First-principles data

Calculations on rhombohedral InGaSe2 (R3m) with PBE+D3 yield a volume of the conventional unit cell (hexagonal axes) of 330.2 Å³ and a number of formula units Z of 3. Calculations on orthorhombic ordered W0.25Mo0.75O3 (Amm2) with DFT-LDA yield a unit-cell volume (32 atoms) of 378.9 Å³. Calculations on monoclinic SrPb4O5 (C2/m) with GGA-PBEsol yield a unit cell volume (20 atoms) of 347.1 Å³ and a volume per atom of 17.36 Å³. With r²SCAN, we obtain for trigonal ordered ZnTe0.875S0.125 (P3m1) a cell volume (16 atoms) of 437.4 Å³. With PBE+D3, we obtain for M'-yttrium orthotantalate a volume of the conventional unit cell of 147.6 Å³, a number of formula units Z of 2 and a volume per atom of 12.30 Å³. With r²SCAN, we obtain for α-lithium praseodymium double tungstate a volume of the conventional unit cell (24 atoms) of 315.1 Å³ and a volume per atom of 13.13 Å³. With r²SCAN, we obtain for CsAsTeO6 (P312) a volume of the unit cell (Z = 1) of 150.8 Å³ and a volume per atom of 16.75 Å³. With r²SCAN, we obtain for orthorhombic La2GaSn (Amm2) a volume of the unit cell of 242.9 Å³, a number of atoms in the cell of 8 and a volume per atom of 30.36 Å³. With rev-vdW-DF2, we obtain for alpha-titanium nitride bromide (Pmmn) a cell volume V of 110.0 Å³, a number of atoms in the cell of 6 and a volume per atom of 18.34 Å³. Calculations on Cd2Mn3O8 (C2/m) with GGA-PBEsol yield a unit-cell volume of 289.9 Å³, a number of atoms in the cell of 26 and a volume per atom of 11.15 Å³. With r²SCAN, we obtain for Pt3Al4Si4 (Ibam) a unit cell volume (44 atoms) of 717.2 Å³. Calculations on Ir6GaAl5 (Cmmm) with r²SCAN yield a cell volume V of 323.4 Å³, a number of atoms in the cell of 24 and a volume per atom of 13.48 Å³. Calculations on monoclinic Ni5CdB4 (C2/m) with r²SCAN yield a conventional cell volume (40 atoms) of 370.0 Å³. With GGA-PBE, we obtain for monoclinic In2Al5PAs6 (Cm) a conventional cell volume (Z = 2) of 690.7 Å³ and a volume per atom of 24.67 Å³. Calculations on hexagonal LaRhIn (P-62m) with r²SCAN yield a cell volume V (Z = 3) of 209.2 Å³ and a volume per atom of 23.25 Å³. With r²SCAN, we obtain for triclinic Sr2LaScO5 (P1) a unit cell volume of 278.3 Å³, a number of atoms in the cell of 18 and a volume per atom of 15.46 Å³.